{"formula": "NaLiInGaS4", "sg": "I-4", "xc": "SevenNet-0 (machine-learned potential)", "remark": "doubtful: the cell and its end members may not have kept one structure", "energy of mixing from Li2InGaS4 and Na2InGaS4 in the I-4 structure [meV/atom]": 19.14}